At the r2SCAN+D3(BJ)-ATM level, CuAgHgSnS4 (I-4) shows a cell volume V (16 atoms) of 362.2 Å³ and a volume per atom of 22.64 Å³.
According to r2SCAN+rVV10, Cs3Li2CeCl9 (P-3m1) has a cell volume V (15 atoms) of 426.9 Å³ and a volume per atom of 28.46 Å³.